DFT results

Compound	Symmetry	Theory	Energy gain of the lowest magnetic state found (collinear or noncollinear) over the trial's own order [meV per magnetic atom]	Energy gain of noncollinear order at fixed geometry [meV per magnetic atom]	Energy gain of noncollinear order over the lowest collinear state [meV per magnetic atom]	Stabilisation energy of non-coplanar magnetic order with respect to the lowest-energy planar or collinear order [meV per magnetic atom]	Stabilization energy of the lowest collinear or noncollinear state relative to the ferromagnet [meV per magnetic atom]	Magnetisation with non-collinear order allowed [T]
orthorhombic CuMg2O3	Immm	r2SCAN+U	0.0	0.0	0.0	0.0	113	0.00